Ta₄SnC₂Se [P-6m2, hexagonal] by r²SCAN → cell volume V 122.4 Å³, number of atoms in the cell 8